PBEsol predicts that In₂Te₃ (space group I4₁md, #109) has a unit cell volume of 813.1 Å³ and a number of formula units Z of 4.
PET-OMat-S (machine-learned potential) predicts that Ti₂B (space group R3̄m, #166) has a unit cell volume (hexagonal axes, Z = 3) of 128.7 Å³.
r²SCAN gives PtGa (space group P6₃/mmc, #194) a unit cell volume (4 atoms) of 67.20 Å³.
PBEsol gives AgAuAl₂ (space group P1̄, #2) a unit cell volume (Z = 4) of 266.7 Å³.
r²SCAN predicts that ReC₁₂As₃N₁₂F₃₂ (space group P1, #1) has a unit cell volume of 828.0 Å³ and a number of atoms in the cell of 60.
PET-OMat-S (machine-learned potential) predicts that NbCr₂InB₄ (space group Pmmm, #47) has a unit cell volume of 83.71 Å³, a number of atoms in the cell of 8 and a volume per atom of 10.46 Å³.
r2SCAN+U gives Au₂V₂F₁₅ (space group P1̄, #2) a unit cell volume (Z = 1) of 297.4 Å³.
r²SCAN predicts that Cs₂Na₁₀Pt₁₃Cu₆Au₄ (space group C2/m, #12) has a unit cell volume (Z = 2) of 1539 Å³.
r²SCAN predicts that SrCdSn (space group P6₃mc, #186) has a unit cell volume (6 atoms) of 175.5 Å³.
HSE06 predicts that RbAlPH (space group P63mc) has a unit cell volume of 173.9 Å³ and a number of formula units Z of 2.
r²SCAN predicts that MgCdZnO₃ (space group Cc, #9) has a unit cell volume of 314.2 Å³ and a number of atoms in the cell of 24.
PBE gives SrScZnTaO6 (space group F-43m) a unit cell volume of 507.2 Å³, a number of atoms in the cell of 40 and a volume per atom of 12.68 Å³.
PBEsol predicts that beta-MoB₂ (space group R3̄m, #166) has a unit cell volume (hexagonal axes, Z = 6) of 162.4 Å³ and a volume per atom of 9.022 Å³.
PBEsol predicts that Hf₅Fe₄Al (space group P4/mmm, #123) has a unit cell volume of 155.3 Å³ and a number of formula units Z of 1.
r2SCAN+U+rVV10 predicts that MoH₂Br₆ (space group P1̄, #2) has a unit cell volume of 466.6 Å³ and a number of atoms in the cell of 18.
PBEsol gives BaCaO₂ (space group P4/nmm, #129) a unit cell volume of 145.6 Å³ and a number of formula units Z of 2.